With PBEsol+SOC, we obtain for CoZrHfSi₂ in I4̄m2 (remark: another spin order may be lower) a total magnetic moment of 1.00 μB/formula unit.